Computed values

Q: What does r2SCAN+rVV10 give for CeCI (C2/m)?
A: The conventional cell volume is 319.6 Å³, the number of formula units Z is 4 and the volume per atom is 26.63 Å³.

Q: What does BEEF-vdW give for Ta2O5 (Pbam)?
A: The conventional cell volume is 244.5 Å³ and the number of formula units Z is 2.

Task: estimate the vdW-DF3-opt2 result for Pd₂Ga₂Ge (P3̄m1).
Answer: conventional cell volume 83.46 Å³, number of atoms in the cell 5 and volume per atom 16.69 Å³

Q: What does r2SCAN+rVV10 give for Zn7CoTe8 (Pmm2)?
A: The conventional cell volume (16 atoms) is 445.3 Å³.